Calculated properties

Task: estimate the r²SCAN result for rhombohedral Zn$_{3}$BeS$_{4}$ (space group R3m, #160) (remark: signs depend on the cell's orientation).
Answer: second-harmonic coefficient (d33) -8.86 pm/V, second-harmonic coefficient (d22) -5.73 pm/V and second-harmonic coefficient (d31) 3.99 pm/V

Task: estimate the r²SCAN result for orthorhombic Cs$_{2}$PdSe$_{2}$ (space group Immm, #71).
Answer: hole mass (harmonic mean over directions) 1.217 m_e

Q: What does rev-vdW-DF2 give for HfZr2STe5 (space group Cm)?
A: The volume is 29 Å³/atom.

Task: estimate the HSE06 result for monoclinic K$_{2}$MgU$_{2}$Te$_{6}$ (space group C2/m, #12).
Answer: theoretical least direct gap 1.42 eV